{"compound": "Mg3Ga3Al", "space_group": "Imm2", "method": "r2SCAN", "unit cell volume [Å³]": 260.4, "number of atoms in the cell": 14}
{"compound": "CaMgInZn2", "space_group": "F222", "method": "PET-OMAD-S (machine-learned potential)", "unit cell volume [Å³]": 429.7, "number of formula units Z": 4}
{"compound": "Li2Si2O5", "space_group": "I41/a", "method": "PBEsol", "unit cell volume [Å³]": 1091, "number of formula units Z": 8}
{"compound": "PdSn", "space_group": "Pnma", "method": "r2SCAN", "unit cell volume [Å³]": 156.2, "number of formula units Z": 4}
{"compound": "Ca2Co4Si2GeSb", "space_group": "Amm2", "method": "HSE06", "unit cell volume [Å³]": 320.1, "number of atoms in the cell": 20}
{"compound": "RhSbO4", "space_group": "I41md", "method": "r2SCAN+U", "unit cell volume (Z = 4) [Å³]": 268.1}
{"compound": "B20 CoGe", "space_group": "P213", "method": "SevenNet-0 (machine-learned potential)", "unit cell volume [Å³]": 100.6, "number of formula units Z": 4}
{"compound": "Ga3BPAs2Sb", "space_group": "P1", "method": "PBEsol", "unit cell volume [Å³]": 165.2, "number of formula units Z": 1}